Computed values

r²SCAN predicts that CuAgC in P63/mmc has a crystal density of 7.42 g/cm³, a formation energy ΔEcp relative to the most competing phases of 298 meV per atom, a cohesive energy (E_coh) of 4.49 eV atom⁻¹ and an electronic density of states at the Fermi level N(EF) of 0.20 per eV per atom.
r²SCAN predicts that Zr3Te in P42/n has a crystal density of 7.27 g/cm³, a formation energy ΔEcp relative to the most competing phases of 13 meV per atom, a cohesive energy (E_coh) of 5.40 eV atom⁻¹ and an electronic density of states at the Fermi level N(EF) of 0.75 per eV per atom.